Computed values

tetragonal SrCu2B2O6 in I4/mcm by DFT (r2SCAN) => percent change in lattice parameter a per 1% change in volume 0.09, percent c-axis strain at 1% volumetric strain 0.81
BaAu2SiTe3Se in P1 by hybrid DFT (HSE06) => theoretical energy gap 1.40 eV
Mo3CrGa2C2 in P3m1 by r²SCAN + spin-orbit coupling => magnetization due to electron spin 0.27 T
monoclinic ScBaBS4 in P2_1/m by DFT (r2SCAN) (remark: has imaginary modes; without LO-TO splitting) => maximum zone-center phonon frequency (no LO-TO splitting) 673 cm⁻¹
orthorhombic Sn3SrTe4 in Cmmm by r²SCAN+rVV10 => elastic stiffness constant C44 12.8 GPa, elastic stiffness constant C55 57.0 GPa, elastic stiffness constant C66 13.0 GPa
DyPtAs in P63/mmc by DFT (r2SCAN) => elastic stiffness constant C11 235 GPa, elastic stiffness constant C12 148 GPa, elastic stiffness constant C13 68.2 GPa, elastic stiffness constant C33 151 GPa, elastic stiffness constant C44 50.0 GPa
monoclinic Ta2Te3 in C2/m by DFT (r2SCAN) => SC gap 0.085 meV, London penetration depth λL 150 nm, ξ 480 nm, Sommerfeld constant γ including the electron-phonon factor (1 + λ) 5.7 mJ/(K² mol of formula units), N(EF) for both spins 0.33 per eV per atom, plasma energy ħω_p 1.6 eV
KTP-type RbTiO5P, aluminum replacing titanium, crystallographic site 4a located at 0.25, 0.76, 0.82 by r²SCAN with HSE06 band edges => luminescence band width at 300 K for capture of an electron by the defect with charge 0 0.84 eV
cubic IrRuZrY in F-43m by DFT (r2SCAN) => interband imaginary permittivity ε″ at 3 eV 12, interband imaginary permittivity ε″ at 5 eV 12
cubic CaF2(110) grown on cubic YNiBi(110) by r²SCAN+rVV10 => separation work 0.840 J/m2, closest atomic contact across the interface 2.22 Å, interfacial dipole energy -1.78 eV
triclinic Cr3Rb3Se2S4 in P1 by DFT-PBEsol => bulk modulus B0 55 GPa
orthorhombic NiZnMg14O16 in Pmmm by r²SCAN+U => root mean square displacement (RMSD) of Mg along the crystallographic a axis at 298 K 0.063 Å, √⟨u_b²⟩ of Mg at 298 K 0.063 Å, rms thermal displacement of Mg atoms parallel to c at 298 K 0.063 Å, root mean square displacement (RMSD) of Zn along the crystallographic a axis at 298 K 0.064 Å, √⟨u_b²⟩ of Zn at 298 K 0.067 Å, rms thermal displacement of Zn atoms parallel to c at 298 K 0.066 Å
orthorhombic ZnPr2Ge4 in Pnma by DFT (r2SCAN) (remark: 4f levels left out) => theoretical energy gap 0.00 eV
tetragonal AlRh2W in P4/mmm by DFT-PBEsol (remark: without LO-TO splitting) => maximum zone-center phonon frequency (no LO-TO splitting) 346 cm⁻¹
monoclinic Sn5TeS4 in C2/m, hole transport by r²SCAN + spin-orbit coupling (remark: The undoped crystal's own electrons and holes change the coefficient by 10 μV/K or more up to 10¹⁹ per cm³ at 300 K, up to 10¹⁹ at 600 K and up to 10²⁰ at 900 K, and the second set's often at heavier doping and lower temperature too. Those values hang on the gap, and on giving electrons and holes the same relaxation time. r2SCAN can close a real gap. HSE06 gives these bands no gap) => maximum PF/τ at 600 K with a Seebeck coefficient of at least 100 μV/K in magnitude 19 ×10¹⁰ W/(m K² s)
RbF·2H2O in Pmc21 by r²SCAN+rVV10 => 4p-projected electron count per Rb site in the occupied bands 6.0, normalized first moment of the occupied Rb 4p projected density of states about the VBM -7.57 eV, 2p-projected electron count per O site in the occupied bands 5.1, normalized first moment of the occupied O 2p projected density of states about the VBM -2.37 eV, 1s-projected electron count per H site in the occupied bands 0.4, normalized first moment of the occupied H 1s projected density of states about the VBM -5.68 eV